Computed values

PbSb2O6-type CaSb2O6 (P-31m), carriers: electrons by a thermal average over PBEsol's bands (fitted to HSE06's) => electron conductivity effective mass (HSE06) 0.419 m₀